Computed values

r²SCAN run on La9NaK10H2O18 (110) (C2/m, no. 12) finished: γ_surf = 0.69 J/m2
PBEsol run on MgPb4S3Se2 (I4mm, no. 107) finished: electron effective mass = 0.25 mₑ
r²SCAN run on BaSi2B2O8 (Pnma) finished: ΔH_f = -3.00 eV atom⁻¹
PBEsol run on RbMg3ZnPAs2 (Pmm2) finished: lowest zone-center optical phonon frequency (negative if imaginary) = 21.92 cm-1
r2SCAN + SOC run on AlSiP (R3m, no. 160) finished: Seebeck coefficient at zero doping and T = 900 K = -282 μV/K
r²SCAN run on SnV8Ta3 (P3m1, no. 156) finished: shortest V–V distance = 2.47 Å, Ta–V nearest-neighbor distance = 2.89 Å, V–Sn nearest-neighbor distance = 2.96 Å
mBEEF run on Ga2NiCo (P4/mmm, no. 123), 2 + 2 superlattice finished: electronic density of states near the Fermi level (within about 0.4 eV) = 0.486 states/eV per atom
r²SCAN run on Mg15Ag (P-6m2) finished: bulk modulus B = 42 GPa
r2SCAN+rVV10 run on KNaN (C2/m) finished: absolute value of the nuclear quadrupole coupling constant of sodium = 0.583 MHz, highest nuclear quadrupole resonance frequency of sodium = 0.308 MHz, EFG tensor eigenvalue V_zz for N = 3.73 ×10²¹ V/m², N-site field-gradient asymmetry parameter = 0.52, absolute value of the nuclear quadrupole coupling constant of nitrogen = 1.84 MHz, highest nuclear quadrupole resonance frequency of nitrogen = 1.62 MHz
HSE06 run on EuLu2F8 (C2/m) finished: theoretical VBM–CBM gap = 3.99 eV
r²SCAN run on InMnRh2 (P4/mmm, no. 123) finished: absorptive part of the interband relative permittivity at 0.5 eV = 30, absorptive part of the interband relative permittivity at 0.75 eV = 25, absorptive part of the interband relative permittivity at 1 eV = 24, absorptive part of the interband relative permittivity at 1.25 eV = 25, absorptive part of the interband relative permittivity at 1.5 eV = 23, absorptive part of the interband relative permittivity at 2 eV = 19
r²SCAN run on Zr2Ac5O12 (C2/m, no. 12) finished: spontaneous magnetization = 0.035 T, spin polarization at E_F = -93 %
phonons alone in r2SCAN, at 300 K run on Ti3Ru4Si (P4/mmm) finished: electron MFP at 300 K from r²SCAN = 52.7 nm
r²SCAN run on BaBi6O20As4 (P-1, no. 2) finished: average Bader volume per Ba atom = 22.5 Å^3, average Bader volume per Bi atom = 18.7 Å^3, average Bader volume per As atom = 7.8 Å^3, average Bader volume per O atom = 15.0 Å^3
r2SCAN+rVV10 run on SnZnBa2S5 (Cmc2_1, no. 36) finished: EFG tensor eigenvalue V_zz for Zn = 6.41 ×10²¹ V/m², Zn-site field-gradient asymmetry parameter = 0.54, absolute value of the nuclear quadrupole coupling constant of zinc = 18.9 MHz, highest nuclear quadrupole resonance frequency of zinc = 5.40 MHz, EFG tensor eigenvalue V_zz for Sn = -11.8 ×10²¹ V/m², Sn-site field-gradient asymmetry parameter = 0.32
optB86b-vdW run on InSb2Te4 (R-3m, no. 166) finished: net spin moment = 0.00 μ_B/atom
r2SCAN and r2SCAN+rVV10 run on LaCaPTe (R3m, no. 160) finished: largest electro-optic tensor element r_ij = 2.15 pm/V, largest product of the cubed refractive index and the Pockels coefficient = 51.7 pm/V, largest electro-optic n³r normalised to the permittivity along the field = 3.00 pm/V
Boltzmann equation in r2SCAN run on alpha-Eu2GeS4 finished: wave-like tunneling fraction of the lattice thermal conductivity at 300 K from the Boltzmann transport equation with r2SCAN = 9.24 %, mean fractional phonon linewidth at T = 300 K from r²SCAN Boltzmann transport calculations = 3.49 %
r2SCAN+rVV10 run on C12H20CuN10O6 (P-1) finished: average Bader charge of Cu = 1.18 e, average Bader charge of C = 0.44 e, average Bader charge of O = -0.59 e, average Bader charge of N = -0.69 e, average Bader charge of H = 0.20 e
full matrix elements in PBEsol, on HSE06's bands run on Al5C3N (P6_3/mmc, no. 194) finished: electron mobility calculated with full electron–phonon matrix elements = 280 cm²/(V s)
HSE06 run on InScTe2 (R3m, no. 160) finished: electronic density of states near the Fermi level (within about 0.4 eV) = 0.167 states/eV per atom
r2SCAN with HSE06 band edges run on crystalline OsTi on amorphous Al2O3, with 2 interfacial O atoms per nm² (remark: a learned potential made the glass; doubtful) finished: Φ_Bp = 3.814 eV
r2SCAN+rVV10 run on ZnBeTe2 (I-42d) finished: volume per atom = 25.1 Å³/atom
r²SCAN run on MnCa2N3 (C2/c, no. 15) finished: G = 48.2 GPa, elastic modulus (E) = 125 GPa, Poisson's ratio ν = 0.29, density = 3.65 g/cm³, bulk modulus (K) = 97.0 GPa, universal anisotropy index (5G_V/G_R + K_V/K_R − 6) = 1.5